{"formula": "Nb2PdGa", "sg": "P4/mmm", "xc": "r2SCAN meta-GGA", "Ga 4p orbital occupancy per atom": 2.3, "occupied Ga 4p band center relative to the Fermi level [eV]": -3.06}
{"formula": "PdPtZn4", "sg": "C2/m", "xc": "r2SCAN meta-GGA", "Pd 4d orbital occupancy per atom": 9.5, "occupied Pd 4d band center relative to the Fermi level [eV]": -3.53, "Pt 5d orbital occupancy per atom": 9.3, "occupied Pt 5d band center relative to the Fermi level [eV]": -3.65, "Zn 3d orbital occupancy per atom": 10, "occupied Zn 3d band center relative to the Fermi level [eV]": -7.76}
{"formula": "CsCdAmTe₃ (cesium cadmium americium telluride)", "sg": "Cmcm, #63", "xc": "r2SCAN+rVV10", "Cs 5p orbital occupancy per atom": 6.0, "occupied Cs 5p band center relative to the Fermi level [eV]": -8.63, "Cd 4d orbital occupancy per atom": 10, "occupied Cd 4d band center relative to the Fermi level [eV]": -8.65, "Am 6d orbital occupancy per atom": 2.1, "Am 5f orbital occupancy per atom": 6.6}
{"formula": "AgCNH₂S₂", "sg": "I-42d, #122", "xc": "r2SCAN meta-GGA", "H 1s orbital occupancy per atom": 0.5, "VBM-referenced center of mass of the occupied H 1s partial DOS [eV]": -8.68, "S 3p orbital occupancy per atom": 4.4, "VBM-referenced center of mass of the occupied S 3p partial DOS [eV]": -2.64}
{"formula": "ScNi₃Al₂ intermetallic", "sg": "P6/mmm, #191", "xc": "r2SCAN meta-GGA", "Sc 3d orbital occupancy per atom": 1.8, "occupied Sc 3d band center relative to the Fermi level [eV]": -2.08, "Ni 3d orbital occupancy per atom": 8.9, "occupied Ni 3d band center relative to the Fermi level [eV]": -2.20, "Al 3p orbital occupancy per atom": 2.5, "occupied Al 3p band center relative to the Fermi level [eV]": -3.66}
{"formula": "Sr3Au8Al3", "sg": "C2/m", "xc": "r2SCAN meta-GGA", "Au 5d orbital occupancy per atom": 9.7, "occupied Au 5d band center relative to the Fermi level [eV]": -4.89, "Al 3p orbital occupancy per atom": 2.6, "occupied Al 3p band center relative to the Fermi level [eV]": -3.39}
{"formula": "Ba₂LaWO₆ (barium lanthanum tungsten oxide)", "sg": "C2/m, #12", "xc": "r2SCAN+U", "Ba 5p orbital occupancy per atom": 5.9, "VBM-referenced center of mass of the occupied Ba 5p partial DOS [eV]": -13.05, "La 5d orbital occupancy per atom": 1.3, "VBM-referenced center of mass of the occupied La 5d partial DOS [eV]": -4.38, "La 4f orbital occupancy per atom": 0.3, "VBM-referenced center of mass of the occupied La 4f partial DOS [eV]": -3.46}
{"formula": "TiTaGaC (titanium tantalum gallium carbide)", "sg": "P-6m2, #187", "xc": "r2SCAN meta-GGA", "Ti 3d orbital occupancy per atom": 2.8, "occupied Ti 3d band center relative to the Fermi level [eV]": -2.68, "Ta 5d orbital occupancy per atom": 3.9, "occupied Ta 5d band center relative to the Fermi level [eV]": -3.39, "Ga 4s orbital occupancy per atom": 1.2, "occupied Ga 4s band center relative to the Fermi level [eV]": -6.41}
{"formula": "Cs₂NaNiF₆ (cesium sodium nickel fluoride)", "sg": "C2/m, #12", "xc": "r2SCAN+U", "Cs 5p orbital occupancy per atom": 5.9, "VBM-referenced center of mass of the occupied Cs 5p partial DOS [eV]": -5.44, "Ni 3d orbital occupancy per atom": 7.9, "VBM-referenced center of mass of the occupied Ni 3d partial DOS [eV]": -3.26, "F 2p orbital occupancy per atom": 5.7, "VBM-referenced center of mass of the occupied F 2p partial DOS [eV]": -2.39}
{"formula": "PdAlPaO₆ (palladium aluminum protactinium oxide)", "sg": "P312, #149", "xc": "r2SCAN meta-GGA", "Pa 5f orbital occupancy per atom": 1.4, "VBM-referenced center of mass of the occupied Pa 5f partial DOS [eV]": -2.15, "O 2p orbital occupancy per atom": 4.8, "VBM-referenced center of mass of the occupied O 2p partial DOS [eV]": -2.74}
{"formula": "Na₃MnRh₃S₈ (sodium manganese rhodium sulfide)", "sg": "R-3m, #166", "xc": "r2SCAN meta-GGA", "Mn 3d orbital occupancy per atom": 5.2, "VBM-referenced center of mass of the occupied Mn 3d partial DOS [eV]": -3.37, "Rh 4d orbital occupancy per atom": 7.8, "VBM-referenced center of mass of the occupied Rh 4d partial DOS [eV]": -2.41, "S 3p orbital occupancy per atom": 4.6, "VBM-referenced center of mass of the occupied S 3p partial DOS [eV]": -3.18}
{"formula": "TbCl₂F", "sg": "C2/c, #15", "xc": "r2SCAN meta-GGA", "Tb 5d orbital occupancy per atom": 1.2, "VBM-referenced center of mass of the occupied Tb 5d partial DOS [eV]": -2.81, "Cl 3p orbital occupancy per atom": 5.4, "VBM-referenced center of mass of the occupied Cl 3p partial DOS [eV]": -1.47, "F 2p orbital occupancy per atom": 5.5, "VBM-referenced center of mass of the occupied F 2p partial DOS [eV]": -3.59}
{"formula": "C₉H₃Cl₄NO₂", "sg": "P2₁2₁2₁, #19", "xc": "r2SCAN+rVV10", "C 2p orbital occupancy per atom": 2.4, "VBM-referenced center of mass of the occupied C 2p partial DOS [eV]": -5.12, "H 1s orbital occupancy per atom": 0.7, "VBM-referenced center of mass of the occupied H 1s partial DOS [eV]": -5.26, "O 2p orbital occupancy per atom": 4.5, "VBM-referenced center of mass of the occupied O 2p partial DOS [eV]": -3.43}
{"formula": "Sc3Rh3Ge2Si", "sg": "P-62m", "xc": "r2SCAN meta-GGA", "Sc 3d orbital occupancy per atom": 1.9, "occupied Sc 3d band center relative to the Fermi level [eV]": -2.30, "Rh 4d orbital occupancy per atom": 8.3, "occupied Rh 4d band center relative to the Fermi level [eV]": -2.98, "Ge 4s orbital occupancy per atom": 1.4, "occupied Ge 4s band center relative to the Fermi level [eV]": -9.20}
{"formula": "CaGaTeO5", "sg": "C2/c", "xc": "r2SCAN meta-GGA", "Te 5p orbital occupancy per atom": 1.4, "occupied Te 5p band center relative to the Fermi level [eV]": -7.61, "O 2p orbital occupancy per atom": 5.0, "occupied O 2p band center relative to the Fermi level [eV]": -4.76}
{"formula": "C₈H₆BrNO₃", "sg": "P-1, #2", "xc": "r2SCAN+rVV10", "C 2p orbital occupancy per atom": 2.7, "VBM-referenced center of mass of the occupied C 2p partial DOS [eV]": -4.52, "H 1s orbital occupancy per atom": 0.7, "VBM-referenced center of mass of the occupied H 1s partial DOS [eV]": -5.38, "O 2p orbital occupancy per atom": 4.4, "VBM-referenced center of mass of the occupied O 2p partial DOS [eV]": -3.12}